According to r2SCAN, a random alloy of Co2Fe0.75V0.25Al (Fm-3m) has a site-averaged size of the atomic-sphere spin moment on cobalt of 1.26 μB, a site-averaged size of the atomic-sphere spin moment on iron of 2.99 μB, a site-averaged size of the atomic-sphere spin moment on vanadium of 0.28 μB and a site-averaged size of the atomic-sphere spin moment on aluminum of 0.07 μB.
According to r2SCAN+rVV10 shifted to the HSE06 gap, C13H5Cl4N2S (P-1) has a long-wavelength refractive index of 2.02, an ion-clamped dielectric constant of 4.07, a real refractive index (589 nm) of 2.21 and a Δn (long-wavelength limit) of 0.701.